Computed values

We ran hybrid DFT (HSE06) on W7Ta (C2/m) (-1.6% uniaxial strain along [100]) and found that its V/N is 16 Å³ per atom. We ran r2SCAN+rVV10 on Sr2Ca3As3 (P63/mcm) and found that its 4s orbital population per As atom (occupied states) is 1.8, its As 4s-band center vs. EF (occupied states) is -10.67 eV, its 4p orbital population per As atom (occupied states) is 4.9 and its As 4p-band center vs. EF (occupied states) is -2.62 eV. We ran PET-OMat-S (machine-learned potential) on NaCl-type GaN (+1.5% biaxial strain in the (110) plane) and found that its softest optical mode frequency at q = 0 (negative if unstable) is 117.1 cm⁻¹. We ran hybrid DFT (HSE06) on La2N2Se (C2/c) and found that its calculated smallest direct gap is 1.39 eV and its calculated SOC-corrected band gap is 1.28 eV. We ran HISS on a (110) film of RuIr8 (about 12 Å thick ({100} on the underlying cubic axes), with Co for the outermost Ir) and found that its calculated band gap is 0.0 eV. When a Li atom occupying a B lattice site (Li(B)) in h-BN (P63/mmc) (in the growth that favours it most) is calculated with r2SCAN+rVV10 with HSE06 band edges, the energy of formation for net charge 0 with the electron chemical potential at the VBM is 5.42 eV, the energy of formation for net charge -1 with the electron chemical potential at the VBM is 8.04 eV and the energy of formation for net charge -2 with the electron chemical potential at the VBM is 11.70 eV. When lepidocrocite (FeO2H) (Cmcm) is calculated with r2SCAN+U+rVV10, the E_form is -1.4 eV atom⁻¹. As measured, it has a formation enthalpy of -552 kJ/mol (lepidocrocite (γ)). When Li2FeCrP2O8 (P21/m) is calculated with hybrid DFT (HSE06), the calculated smallest direct gap is 3.57 eV. We ran r2SCAN+rVV10 on CdAtBr (P21/m) and found that its ΔE_hull is 14 meV per atom, its density is 6.46 g/cm^3 and its formation energy per atom including spin-orbit coupling is -0.720 eV atom⁻¹. When chalcopyrite In0.5Al0.5As is calculated with r2SCAN+rVV10 (remark: without LO-TO splitting), the ω_max(Γ) is 360 cm⁻¹. When single-layer SnS2 in contact with Ti(10-10) is calculated with r2SCAN+rVV10 with HSE06 band edges (remark: the sheet didn't stay whole; this method failed a lab check: a barrier's change between two contacts, against spectra), the Schottky barrier Φn is 0.016 eV and the Schottky barrier Φp is 2.447 eV. We ran r2SCAN+rVV10 with HSE06 band edges on monoclinic Ga2O3(100) deposited on tetragonal InPS4(100) and found that its valence-band edge of Ga2O3 above that of InPS4 is -0.466 eV and its conduction-band edge of Ga2O3 above that of InPS4 is 0.236 eV.